Simulation summary

DFT-r2SCAN run on orthorhombic CdICl (No. 33) finished: conventional cell volume (12 atoms) = 455.9 Å³
DFT-PBEsol run on orthorhombic NbIrCo₂ (No. 40) finished: volume of the conventional unit cell (16 atoms) = 203.7 Å³